{"formula": "tetragonal AlGaAs₂(001) [zincblende (100)]/emplectite BiCuS₂(001) junction", "xc": "r2SCAN+rVV10", "work of interfacial separation [J/m^2]": 0.39, "shortest distance across the interface [Å]": 2.40, "dipole potential step across the interface [eV]": 0.26}
{"formula": "bilayer NiTe2", "xc": "r2SCAN+rVV10", "remark": "this method failed a lab check: work of separation", "interlayer separation energy [J/m^2]": 0.573}
{"formula": "Fm-3m Co(111) on P4mm PbTiO3(100)", "xc": "r2SCAN+rVV10", "remark": "this method failed a lab check: work of separation", "work of interfacial separation [J/m^2]": 1.70}
{"formula": "cubic NiAl(111)/trigonal La₂O₂S(0001) junction", "xc": "r2SCAN+rVV10", "remark": "this method failed a lab check: work of separation", "work of interfacial separation [J/m^2]": 2.48}
{"formula": "cubic YMg(110)/cubic ZnSe(110) junction", "xc": "r2SCAN+rVV10", "remark": "this method failed a lab check: work of separation", "work of interfacial separation [J/m^2]": 1.83}
{"formula": "SrO-terminated SrTiO₃(001)/Pt(001) interface", "xc": "r2SCAN+rVV10", "remark": "this method failed a lab check: a work of adhesion's change between two substrates", "work of separation (WoS) [J/m^2]": 1.34, "interfacial work of adhesion (bounded above by 2γ of the metal) [J/m^2]": 1.34, "contact angle (CA) [deg]": 118}
{"formula": "bcc Na(110)/orthorhombic SrCaSi(100) junction", "xc": "r2SCAN+rVV10", "remark": "this method failed a lab check: work of separation", "work of interfacial separation [J/m^2]": 0.612}
{"formula": "Fm-3m Co(110) on P21/m V2O5(001)", "xc": "r2SCAN+rVV10", "remark": "this method failed a lab check: work of separation", "work of interfacial separation [J/m^2]": 2.06}
{"formula": "Li₂O(110)/Au(001) interface", "xc": "r2SCAN+rVV10", "remark": "this method failed a lab check: a work of adhesion's change between two substrates", "work of separation (WoS) [J/m^2]": 0.93, "interfacial work of adhesion (bounded above by 2γ of the metal) [J/m^2]": 0.93, "contact angle (CA) [deg]": 109}
{"formula": "tetragonal AlGaAs₂(100) [zincblende (110)]/rhombohedral Bi₂Te₃(0001) junction", "xc": "r2SCAN+rVV10", "work of interfacial separation [J/m^2]": 0.28, "shortest distance across the interface [Å]": 3.03}
{"formula": "half-Heusler LiZnN(100)/monoclinic ZrO₂(111̄) junction", "xc": "r2SCAN+rVV10", "work of interfacial separation [J/m^2]": 1.07, "shortest distance across the interface [Å]": 1.89, "dipole potential step across the interface [eV]": 0.200}
{"formula": "rhombohedral Bi₃Se₄(0001)/tetragonal SnO₂(101) junction", "xc": "r2SCAN+rVV10", "remark": "this method failed a lab check: work of separation", "work of interfacial separation [J/m^2]": 0.699}